ScNiAl4 in Cmcm, #63
functional: r²SCAN
enthalpy of formation: -0.53 eV atom⁻¹

LiV2O6H in C2/c
functional: r²SCAN
density-of-states mass of conduction electrons: 5.4 m₀
conduction band effective density of states Nc at room temperature: 3.1e+20 per cm³
gap to the next-higher conduction band: 0.00 eV
hole mass: 5.6 m₀
valence-band density-of-states effective mass: 16 m₀
Nv at room temperature: 1.6e+21 per cm³

Ca2Pd3AgSn4 in P-4m2
functional: r²SCAN
interband imaginary permittivity ε″ at 0.5 eV: 73
interband imaginary permittivity ε″ at 0.75 eV: 33
interband imaginary permittivity ε″ at 1 eV: 24
interband imaginary permittivity ε″ at 1.25 eV: 22
interband imaginary permittivity ε″ at 1.5 eV: 20
interband imaginary permittivity ε″ at 2 eV: 7.9

rutile HfO2, temperature: 300
functional: r²SCAN
κph ∥ c (300 K, BTE, r2SCAN): 34.47 W m⁻¹ K⁻¹
measured: HfO2 (monoclinic, P21/c): thermal conductivity 1.14 W/(m K)

francisite-type BiCu3O2(SeO3)2I
functional: r2SCAN+rVV10
calculated direct-gap volume deformation potential aV: -0.22 eV
logarithmic volume derivative of the magnetic moment: 0.07
modulus of hydrostatic compression: 60.8 GPa

BaIrSn3 in I4mm, (001) surface, ending in Ba over Sn
functional: r²SCAN
E_vac − EF: 2.23 eV

MgHg2Se2Te in Cmc21, #36
functional: PBEsol0
calculated direct band gap: 0.927 eV

BaGe2 in R-3m, #166
functional: r²SCAN
density ρ: 5.295 g/cm3
mean nearest-neighbor separation: 2.886 Å
a-axis lattice constant: 4.160 Å
c: 17.74 Å
average distance from the Ba site to its 8 nearest neighbors: 3.434 Å
measured: BaGe2 (orthorhombic BaSi2 type, Pnma): density 5.14 g/cm³